Calculated properties

* monoclinic K2Co(CO3)2·4H2O (P2_1/c), at 300 kelvin: r²SCAN+U+rVV10 cubic forces at classical thermal displacements percent of harmonic 17
* orthorhombic Tb3NS3 (Pnma), at 600 kelvin: DFT (r2SCAN) median speed (heat carriers along the best direction) 1.5 km/s, median lifetime (heat carriers along the best direction) 3.4 ps
* tetragonal ZnPd2MgBa (I-4m2): DFT (PBEsol) lowest optical phonon at the zone centre (negative if imaginary) 82.73 cm⁻¹, resistivity from phonons at 300 K (in the basal plane) 11.96 μΩ cm, resistivity from phonons at 300 K (along c) 26.27 μΩ cm, electron-phonon coupling constant λ 0.223, electrons' mean free path at 300 K 14.46 nm
* BaCuBi (P63/mmc): r²SCAN+rVV10 permittivity at 633 nm (ε1) 9.0, permittivity at 633 nm (ε2) 24
* RbLiTeI6 (P312): r²SCAN+rVV10 distance to the next valence band 0.00 eV
* rhombohedral ZrSc4C2N3 (R-3m), spin-orbit: if heavy: DFT (r2SCAN) logarithmic mean energy of the phonons that couple 45.1 meV, product of λ and the phonons' mean square energy in r2SCAN, with any correction for spin-orbit coupling 661 meV²
* rhombohedral BiLa6O12 (R-3): DFT (r2SCAN) field gradient Vzz (La) -10.5 ×10²¹ V/m², field gradient's asymmetry (La) 0.88, quadrupole coupling size (La) 52.3 MHz, highest NQR line (La) 10.3 MHz, field gradient Vzz (Bi) 16.6 ×10²¹ V/m², field gradient's asymmetry (Bi) 0.00
* rhombohedral CuGePS (R3m): HSE06 + SOC undoped Seebeck coefficient (300 K) -361 μV/K, undoped Seebeck coefficient (600 K) -219 μV/K, undoped Seebeck coefficient (900 K) -177 μV/K
* CuZn3W4O16 (P2): r²SCAN+U sizes of spin moments (with spin-orbit coupling, Cu) 0.76 μB, net spin moment (with spin-orbit coupling) 1.00 μB per formula unit
* GeS2 (P42/nmc), at 4 GPa: PBEsol+D3(BJ) calculated band gap 1.11 eV [measured: GeS2 (phase not stated) at ambient pressure: band gap = 3.4 eV]
* monoclinic ordered BiTeI0.75Cl0.25 (Cm): r²SCAN+D4 electron effective mass 0.27 m_e
* monoclinic magnesium tetraphosphide (P2_1/c): DFT (r2SCAN) nearest neighbours (P–P) 2.18 Å, nearest neighbours (Mg–P) 2.62 Å